First-principles data

When LaN(100) [Fm3̄m] deposited on Al₂O₃(112̄3) [R3̄c] is calculated with r2SCAN+rVV10 with HSE06 band edges, the valence offset (film less substrate) is 3.69 eV and the conduction offset (film less substrate) is -3.87 eV. When MnFeNiSn (space group F4̄3m) is calculated with r2SCAN + spin-orbit coupling, the orbital moments (spins along a, Mn) is 0.012 μB, the orbital moments (spins along a, Fe) is 0.033 μB and the orbital moments (spins along a, Ni) is 0.025 μB. When LaYCN₂O₂ (space group P3m1) (under 15 GPa) is calculated with HISS+SOC, the theoretical band gap is 5.75 eV. We ran r2SCAN+U on Li₄Fe₂O₅ (space group Cmmm) and found that its energy above hull is 26 meV/atom and its density is 3.60 g/cm³.